Crystal & Space group & Case & Theory & Share of polar phonons in the pure crystal's scattering of electrons at 600 K [%] & Rate at which polar phonons scatter electrons in the pure crystal at 600 K [per ps] & Conductivity with 10¹⁹ electrons per cm³ at 600 K by AMSET [S/cm] & Seebeck coefficient with 10¹⁹ electrons per cm³ at 600 K by AMSET [μV/K] \\
\hline
Ga$_{2}$In$_{2}$SiTe$_{4}$ & C2 & temperature: 600, bands: hse06, carriers: electrons, doping: 19 & AMSET without the carriers' screening of phonons (r2SCAN's bands fitted to HSE06's, with spin-orbit coupling) & 83 & 43.5 & 161 & -338 \\